Simulation summary

Y6RuO12 (space group R-3), (10-11) surface, ending in O over YO by r²SCAN → surface energy 1.4 J/m²
Ba2P6O17 (space group P21) by r²SCAN → bulk over shear modulus 1.54, longitudinal sound speed 4.27 km/s, transverse sound speed 2.52 km/s, mean sound speed 2.79 km/s, Debye temperature 343 K, minimum lattice thermal conductivity 0.88 W/(m K)